compound; space group; case; method; remark; result
HgTeSe2; C2/m; isolated sheet, thickness of 2 layers; HSE06+D3; -; cleavage energy 0.4 J/m2
InAsS3; Cmc2_1; -; DFT-HSE06; -; calculated least direct gap 2.06 eV
MgFe3Al9; C2/m; -; DFT-r2SCAN; -; "resistivity times mean free path along worst axis 24.0 ×10⁻¹⁶ Ω m²; spin polarisation of current 53 %"
Sc2AlSi2; P4/mbm; -; DFT-r2SCAN; -; "absorption of a small sphere in water (400 to 700 nm) 11 μm²/μm³; absorption of a small sphere in water (700 to 1350 nm) 4.8 μm²/μm³"
Ca6IrAg5; Cmmm; -; DFT-r2SCAN; -; "plasma frequency 4.51 eV; rms Fermi velocity 5.29 ×10⁵ m/s; resistivity times mean free path 14.6 ×10⁻¹⁶ Ω m²; lowest plasma frequency 4.45 eV; highest plasma frequency 4.56 eV; resistivity times mean free path along best axis 13.7 ×10⁻¹⁶ Ω m²"
La2AsTe; R-3m; -; r²SCAN+rVV10; -; "nearest neighbours (La–As) 3.05 Å; nearest neighbours (La–Te) 3.28 Å"
Y6Fe3Ni; Amm2; double counting: fixed, bands: r2scan, kelvin: 600; r²SCAN+DMFT at 600 K with a fixed double counting; -; magnetic ions' share of the states at the poorer edge of the gap by DMFT, taken as 0 if there is no gap or a wide band sets it 0.00 %
As3Se4; R-3m; -; r²SCAN+rVV10; has imaginary modes; "most imaginary phonon frequency -98 cm-1; highest phonon frequency 212 cm-1"